Calculated properties

- Pt3Ge2 (Cmcm), (100) surface: DFT (r2SCAN) adsorption energy of intact CH4 (r²SCAN) -0.07 eV